At the DFT (r2SCAN) level, HfAu5Zn4 (space group P4/mmm) (-1% biaxial strain in the (001) plane) shows an ε⊥ (normal to the (001) plane) of 1.486 %.

At the DFT (PBEsol) level, MnLi2Cl4 (space group I-42m, no. 121) ((001) plane strained biaxially by +1.6%) shows an ε⊥ (normal to the (001) plane) of -2.071 %.

According to DFT (r2SCAN), SiC (space group P42/mnm, no. 136) ((001) plane strained biaxially by -0.8%) has an ε⊥ (normal to the (001) plane) of 0.259 %.

At the DFT (r2SCAN) level, Pt3Nb (space group I4/mmm, no. 139) ((001) plane strained biaxially by -1.2%) shows an ε⊥ (normal to the (001) plane) of 1.427 %.

According to DFT (r2SCAN), TiNi2Ga (space group P4/mmm) (-0.8% biaxial strain in the (001) plane) has an ε⊥ (normal to the (001) plane) of 0.927 %.

According to DFT (PBEsol), InCoMn2N (space group P4/mmm, no. 123) ((001) plane strained biaxially by -2%) has an ε⊥ (normal to the (001) plane) of 1.749 %.

According to DFT (r2SCAN), Hf2VIn (space group P4/mmm) (-0.5% biaxial strain in the (001) plane) has an ε⊥ (normal to the (001) plane) of 0.653 %.

According to DFT (r2SCAN), Ru2LaSiAs (space group I4mm, no. 107) ((001) plane strained biaxially by +1%) has an ε⊥ (normal to the (001) plane) of -0.913 %.